Computed values

Within r2SCAN+U+rVV10, Na2MoBr6 (R-3) is found to have an energy above the ground-state hull of 49 meV atom⁻¹ and a D<sub>calc</sub> of 4.00 g/cm³.
a (110)-oriented MgCd<sub>7</sub>Te<sub>8</sub> surface (F-43m) (terminated by Cd<sub>4</sub>Te<sub>4</sub> over MgCd<sub>3</sub>Te<sub>4</sub>, from the bulk band edges) was studied in hybrid DFT (HSE06), where its surface electron affinity χ equals 4.09 eV.
Within phonons alone in r2SCAN, at 300 K, Ba2Cd6Sn3 (P-62m) is found to have a r2SCAN electron mean free path at 300 K of 4.3 nm.
Within DFT (r2SCAN), Ti3NbMn2 (P4/mmm) is found to have a spectral position of the reflectivity minimum of 520 nm and a reflectivity at the dip wavelength of 52 %.
A F vacancy in BaSrCu<sub>2</sub>Se<sub>2</sub>F<sub>2</sub> (P4mm) (under the most favorable growth conditions for the defect) was studied in r2SCAN with HSE06 band edges, where its ΔH<sub>f</sub> (E<sub>F</sub> = E<sub>VBM</sub> + E<sub>g</sub>/2) equals 2.04 eV.
CoSi3P3 (P21) was studied in r2SCAN + spin-orbit coupling (remark: The undoped crystal's own electrons and holes change the coefficient by 10 μV/K or more up to 10¹⁸ per cm³ at 900 K, and the second set's often at heavier doping and lower temperature too. Those values hang on the gap, and on giving electrons and holes the same relaxation time. r2SCAN usually makes a gap too narrow), where its σ/τ at zero doping and T = 900 K equals 0.0023 ×10¹⁸ per Ω m s.
Within Boltzmann equation in r2SCAN, HgZn2Te3 (Cc) is found to have a ratio of coherence conductivity κ<sub>c</sub> to total lattice thermal conductivity κ<sub>L</sub> at 300 K (BTE with the r2SCAN functional) of 5.82 %, a max/min LTC anisotropy at 300 K (DFT-r2SCAN + BTE) of 1.21, a smallest principal value of the lattice thermal conductivity tensor at 300 K from the Boltzmann transport equation with r²SCAN of 1.56 W/m-K, a mean relative phonon linewidth at 300 K (BTE, r2SCAN) of 2.36 % and an average κ<sub>L</sub> (r2SCAN, 300 K) of 1.7 W/m-K.
VIr<sub>3</sub> (Pmmn) was studied in DFT (r2SCAN), where its V<sub>zz</sub>(V) equals 1.46 ×10²¹ V/m², its V-site field-gradient asymmetry parameter equals 0.29, its magnitude of the V quadrupole coupling constant equals 1.84 MHz and its highest ν<sub>NQR</sub>(V) equals 0.391 MHz.
Rh<sub>3</sub>Ru (Pm-3m) (with the lattice vectors of Rh<sub>3</sub>Co) was studied in DFT (PBEsol), where its lowest zone-center optical phonon frequency (negative if imaginary) equals 199.6 cm-1.
Within DFT (r2SCAN), CaAgIn6 (P4/mmm) is found to have a spectral extent of optical hyperbolicity of 0.00 eV and an average interband ε₂ between 800 and 2500 nm of 47.
Within DFT (PBEsol), Nb6C2N (P312) is found to have a D(E) averaged from about 0.4 eV below to about 0.4 eV above E<sub>F</sub> of 0.407 states/eV per atom, a modulus of rigidity (Hill average) of 132.8 GPa, a Young's modulus E in the Hill approximation of 341.2 GPa, a maximum zone-centre vibrational frequency of the computational cell of 664.0 cm-1, a mixing enthalpy with respect to P-31m Nb<sub>2</sub>N and P-31m Nb<sub>2</sub>C of -12.88 meV atom⁻¹ and a Poisson's ratio (Hill) of 0.284.
Within DFT (r2SCAN), LaY<sub>2</sub>Ni<sub>4</sub>In<sub>2</sub> (C2/m) is found to have an imaginary dielectric function ε<sub>2</sub> (interband only) at 3 eV of 11 and an imaginary dielectric function ε<sub>2</sub> (interband only) at 5 eV of 6.1.
Ni<sub>2</sub>MoSe<sub>5</sub> (P-3m1) was studied in r2SCAN+rVV10, where its mean atomic volume equals 18.7 Å³/atom.
α-lead dioxide (Pbcn) was studied in DFT (r2SCAN), where its average linear CTE at 1000 K equals 9.0 ppm/K and its average linear CTE at 1300 K equals 9.3 ppm/K.
C<sub>18</sub>H<sub>10</sub>F<sub>12</sub>I<sub>2</sub>N<sub>2</sub> (P-1) was studied in r2SCAN+rVV10, where its mean Bader atomic volume of carbon equals 8.5 Å3, its mean Bader atomic volume of hydrogen equals 6.5 Å3, its mean Bader atomic volume of nitrogen equals 14.8 Å3, its mean Bader atomic volume of iodine equals 43.9 Å3 and its mean Bader atomic volume of fluorine equals 14.2 Å3.
Within r2SCAN + spin-orbit coupling, electron carriers in Mg<sub>6</sub>HfS<sub>8</sub> (Fm-3m) is found to have a Seebeck coefficient at 900 K and a carrier concentration of 1e+18 cm⁻³ of -760 μV/K, a Seebeck coefficient at 900 K and a carrier concentration of 1e+19 cm⁻³ of -562 μV/K, a Seebeck coefficient at 900 K and a carrier concentration of 1e+20 cm⁻³ of -363 μV/K and a Seebeck coefficient at 900 K and a carrier concentration of 1e+21 cm⁻³ of -166 μV/K.
A neutral Fe vacancy in FePd6In (P4/mmm) (Fe-rich) was studied in DFT (r2SCAN), where its formation energy E<sub>f</sub> equals 2.02 eV.
Within DFT (r2SCAN), BiTa<sub>3</sub>(PO<sub>4</sub>)<sub>6</sub> (R3) (remark: signs depend on the cell's orientation) is found to have an electronic contribution to the Pockels coefficient r<sub>33</sub> of 0.41 pm/V, an electronic contribution to the Pockels coefficient r<sub>11</sub> of 0.27 pm/V, an electronic contribution to the Pockels coefficient r<sub>13</sub> of -0.16 pm/V, an electronic contribution to the Pockels coefficient r<sub>41</sub> of 0.00 pm/V, an electronic contribution to the Pockels coefficient r<sub>51</sub> of -0.17 pm/V and an electronic contribution to the Pockels coefficient r<sub>22</sub> of -0.17 pm/V.
Li-aegirine (LiFeSi<sub>2</sub>O<sub>6</sub>) (C2/c) was studied in hybrid DFT (HSE06), where its calculated energy band gap equals 4.02 eV.
Np<sub>2</sub>Se<sub>5</sub> (P4<sub>2</sub>/nmc) was studied in DFT (r2SCAN), where its bare intraband plasma frequency ħω_p equals 3.98 eV, its smallest principal value of unscreened ħω_p equals 0.69 eV, its lowest-energy plasmon equals 18.42 eV, its solar-weighted absorptance of an optically thick sample equals 54 %, its T<sub>lum</sub> (film thickness 10 nm) equals 65 % and its spectral extent of optical hyperbolicity equals 0.47 eV.
Within r2SCAN+rVV10, K<sub>2</sub>PuSbS<sub>4</sub> (P2/m) is found to have a conduction-band density-of-states effective mass of 9.1 m0, a CB effective density of states at 300 K of 6.9e+20 cm⁻³, a gap to the next-higher conduction band in the same spin channel of 0.16 eV, a m<sub>h</sub>* of 5.1 m0, a hole DOS mass m<sub>dh</sub> of 12 m0 and a VB effective density of states at 300 K of 1e+21 cm⁻³.
the orthorhombic Ba<sub>2</sub>ZnSb<sub>2</sub>(110)/rhombohedral InSe(0001) heterointerface was studied in r2SCAN+rVV10 with HSE06 band edges, where its valence band offset ΔE<sub>v</sub> (positive if lower in InSe) equals 1.51 eV and its conduction band offset ΔE<sub>c</sub> (positive if lower in InSe) equals 1.00 eV.
Within DFT (r2SCAN), Li3AuHg2In3 (P-62m) is found to have a real relative permittivity (n² − k²) at 633 nm of -8.7 and an imaginary dielectric function ε<sub>2</sub>(633 nm) of 22.
a film of rhombohedral KLaTe<sub>2</sub>(01-12) on cubic Ge(100) was studied in r2SCAN+rVV10, where its W<sub>sep</sub> equals 1.03 J m-2, its shortest nearest-neighbor distance across the interface equals 2.61 Å and its interface dipole Δ equals 0.105 eV.
Within r2SCAN+U, CaFe<sub>2</sub>(CO<sub>3</sub>)<sub>4</sub> (P-1) is found to have a largest atomic magnetic moment of 4.03 μ_B, a μ_0M_s of 0.00 T and a FM stabilisation energy against the most favourable competing order of -11.2 meV per magnetic atom.
Within DFT (r2SCAN), Ca2Sc2Si2O (I4/mmm) is found to have an rms atomic displacement of calcium per Cartesian direction at 0 K of 0.053 Å, an rms atomic displacement of scandium per Cartesian direction at 0 K of 0.045 Å, an rms atomic displacement of silicon per Cartesian direction at 0 K of 0.052 Å and an rms atomic displacement of oxygen per Cartesian direction at 0 K of 0.057 Å.
Within DFT (r2SCAN), Na3Sr2NbO6 (Fddd) is found to have a mean atomic volume of 14.1 Å³/atom.
Within DFT (r2SCAN), SrRu(PO<sub>4</sub>)<sub>2</sub> (C2/m) is found to have an average electron effective mass of 9.10 m0.
CaZn2P2 (P-3m1) was studied in r2SCAN + spin-orbit coupling (remark: The undoped crystal's own electrons and holes change the coefficient by 10 μV/K or more up to 10¹⁸ per cm³ at 900 K, and the second set's often at heavier doping and lower temperature too. Those values hang on the gap, and on giving electrons and holes the same relaxation time. r2SCAN usually makes a gap too narrow. HSE06 gives these bands a gap of 1.51 eV), where its σ/τ at zero doping and T = 600 K equals 0.00021 ×10¹⁸ per Ω m s and its σ/τ at zero doping and T = 900 K equals 0.014 ×10¹⁸ per Ω m s.
Within DFT (r2SCAN), AlGe (P-1) is found to have a V<sub>zz</sub>(Al) of 3.27 ×10²¹ V/m², an Al-site field-gradient asymmetry parameter of 0.35, a magnitude of the Al quadrupole coupling constant of 11.6 MHz, a highest ν<sub>NQR</sub>(Al) of 3.40 MHz, a V<sub>zz</sub>(Ge) of 10.9 ×10²¹ V/m² and a Ge-site field-gradient asymmetry parameter of 0.50.
Pr<sub>3</sub>Mn<sub>2</sub>Sb<sub>3</sub>O<sub>14</sub> (R-3m) was studied in r2SCAN+U, where its shear modulus of elasticity equals 87.8 GPa, its Young's modulus equals 224 GPa, its ν equals 0.28, its D<sub>calc</sub> equals 6.41 g/cm³, its bulk modulus equals 167 GPa and its universal anisotropy index (5G_V/G<sub>R</sub> + K<sub>V</sub>/K<sub>R</sub> − 6) equals 0.04.
Pb<sub>5</sub>S<sub>4</sub>Te (R-3m) ((11-20) in-plane biaxial strain of -2%) was studied in PBE0, where its calculated E<sub>g</sub> (direct) equals 1.304 eV, its E(ε) − E(0) equals 7.423 meV atom⁻¹ and its ⟨σ<sub>∥</sub>⟩ (tension positive) equals -2.186 GPa.